First-principles data

Rh₆Sc₂P [Fm-3m] was studied in r²SCAN, where its unit-cell volume equals 547.2 Å³ and its number of formula units Z equals 4.
Within r²SCAN, NiAuF₆ [P3] is found to have a unit cell volume (24 atoms) of 301.0 Å³.
body-centered cubic nickel was studied in GGA-PBEsol, where its unit cell volume (2 atoms) equals 20.90 Å³.
CaPbH₄ [Pmn2₁] was studied in PET-OMat-S (machine-learned potential), where its unit cell volume equals 157.4 Å³, its number of atoms in the cell equals 12 and its volume per atom equals 13.12 Å³.
Within PBEsol+D3, BeHgZnSe3 [Imm2] is found to have a volume of the conventional unit cell of 261.2 Å³ and a number of atoms in the cell of 12.
Al₂Co [Fm-3m] was studied in PET-OMat-S (machine-learned potential), where its conventional cell volume (Z = 4) equals 181.2 Å³.
KSi₂ [P-3m1] was studied in optB86b-vdW, where its unit cell volume (Z = 1) equals 75.54 Å³ and its volume per atom equals 25.18 Å³.
Within HSE, calcium fluoride [P4₂/mnm] is found to have a unit cell volume of 96.35 Å³, a number of atoms in the cell of 6 and a volume per atom of 16.06 Å³.
Al₂BeS₄ [I-42m] was studied in r²SCAN, where its unit-cell volume (14 atoms) equals 269.2 Å³.
Within MACE-MPA-0 (machine-learned potential), In₂Zn [I4/mcm] is found to have a conventional cell volume of 276.1 Å³ and a number of formula units Z of 4.
Ga₂InB₂Sb₅ [R3m] was studied in PET-OMAD-S (machine-learned potential), where its conventional cell volume (hexagonal axes, 30 atoms) equals 747.9 Å³.
Within RPBE, Ho₂Ba₃P₄S₁₆ [Pbcn] is found to have a unit-cell volume of 2768 Å³, a number of atoms in the cell of 100 and a volume per atom of 27.68 Å³.
Within r²SCAN, Cu₃HfS₄ [I-42m] is found to have a unit cell volume (Z = 2) of 308.4 Å³ and a volume per atom of 19.27 Å³.
InLaF₆ [Fm-3m] was studied in HSE, where its unit cell volume (Z = 4) equals 684.5 Å³.
Within r2SCAN+SOC, GaIn₃PAs₃ [P3m1] is found to have a unit cell volume (8 atoms) of 210.8 Å³ and a volume per atom of 26.35 Å³.
Na2H2S [C2/c] was studied in WC, where its cell volume (Z = 4) equals 288.3 Å³ and its volume per atom equals 14.42 Å³.